DFT results

ClCu₂N (P6̄m2) | GGA-PBEsol | unit cell volume 185.3 Å³ | number of formula units Z 3
I₆K₃Lu (Fm3̄m) | PET-OMat-S (machine-learned potential) | unit cell volume 2016 Å³ | number of atoms in the cell 40
Al₂Nb₂TaW₃ (C2) | PET-OMAD-S (machine-learned potential) | unit cell volume (Z = 2) 257.0 Å³ | volume per atom 16.06 Å³
Cl₁₀Fr₄Pb₃ (I4/mmm) | r2SCAN+rVV10 | unit cell volume 1260 Å³ | number of atoms in the cell 34
Ag₂P₂Si (I4̄2d) | HSE | unit cell volume (Z = 4) 368.2 Å³ | volume per atom 18.41 Å³
Cd₄Hg₂STe₅ (P3m1) | MACE-MPA-0 (machine-learned potential) | unit cell volume 423.2 Å³ | number of formula units Z 1
Si₂Y₂Zn (Immm) | r²SCAN | unit cell volume 202.5 Å³ | number of atoms in the cell 10
manganese monoantimonide (MnSb) (F4̄3m) | r²SCAN | unit cell volume (Z = 4) 238.6 Å³ | volume per atom 29.83 Å³
V-phase AlSc₂Si₂ | MACE-MPA-0 (machine-learned potential) | unit cell volume 173.3 Å³ | number of atoms in the cell 10
potassium hexafluoroiodate(V) (KIF₆) (R3̄m) | LDA | unit cell volume (hexagonal axes) 379.9 Å³ | number of formula units Z 3 | volume per atom 15.83 Å³
Ge₄Y₅ (Cmce) | r²SCAN | unit cell volume 877.0 Å³ | number of formula units Z 4 | volume per atom 24.36 Å³
Ta5Nb2W5 (C2/m) | r²SCAN | unit cell volume 406.6 Å³ | number of formula units Z 2